formula & symmetry & theory & wavelength (dip in reflectance) [nm] & reflectance (dip in reflectance) [%] \\
\hline
SrMnCuAs2 & No. 119 & r2SCAN meta-GGA & 720 & 27 \\
ordered BaMg0.5Zn0.5Sb2 & No. 119 & r2SCAN+rVV10 & 650 & 23 \\
KV2TeO8 & No. 12 & r2SCAN meta-GGA & 600 & 7 \\
LuCr2Si2 & No. 139 & r2SCAN meta-GGA & 460 & 40 \\
Hg2SnS & No. 11 & r2SCAN+rVV10 & 520 & 49 \\
CaNiCuSi & R3m & r2SCAN meta-GGA & 500 & 39 \\
NaCaRh4Ge4 & No. 123 & r2SCAN meta-GGA & 410 & 37 \\
Y3Ag2In3 & P-62m & r2SCAN meta-GGA & 450 & 43 \\
SrCu2AgSb2 & P-3m1 & r2SCAN meta-GGA & 700 & 30 \\
Zr2BiP & No. 194 & r2SCAN meta-GGA & 440 & 45 \\
Cu6Zn5Ga & No. 65 & r2SCAN meta-GGA & 540 & 45 \\
Ti4Pd4Au & No. 139 & r2SCAN meta-GGA & 670 & 53 \\
V4CH3 & No. 166 & r2SCAN meta-GGA & 490 & 54 \\
CrCoRuGa & No. 216 & r2SCAN meta-GGA & 440 & 54 \\
W3O8 & No. 65 & r2SCAN+U & 590 & 8 \\
B2 LaHg & - & r2SCAN meta-GGA & 700 & 59 \\
Cu2Ag3Zn4 & No. 12 & r2SCAN meta-GGA & 430 & 51 \\
AgSbSeS & No. 123 & r2SCAN meta-GGA & 620 & 59 \\
LaCuGe & P63/mmc & r2SCAN meta-GGA & 520 & 38 \\
Mg2Ni2Al & No. 15 & r2SCAN meta-GGA & 410 & 52 \\
ordered RuTe0.5Se1.5 & No. 6 & r2SCAN+rVV10 & 530 & 44 \\
CrMnRh2 & No. 123 & r2SCAN meta-GGA & 670 & 57 \\
YScZn2Sn2 & No. 194 & r2SCAN meta-GGA & 390 & 48 \\
ordered Sr0.5Ca0.5NiAs & No. 164 & r2SCAN meta-GGA & 580 & 38 \\
Ti6NbIr5 & Cmmm & r2SCAN meta-GGA & 410 & 49 \\
Cu2Zn6Al & C2/m & r2SCAN meta-GGA & 530 & 66 \\
Cu2AsSe4 & No. 111 & r2SCAN meta-GGA & 530 & 21 \\
Sc4Zn3Ge & No. 166 & r2SCAN meta-GGA & 430 & 47 \\
Ru3Sn7 & No. 229 & r2SCAN meta-GGA & 720 & 38 \\
Hf2RhGa2 & No. 127 & r2SCAN meta-GGA & 580 & 45 \\
La3YBi4 & Cmmm & r2SCAN+rVV10 & 670 & 38 \\
YSc2SnC & No. 123 & r2SCAN meta-GGA & 450 & 41 \\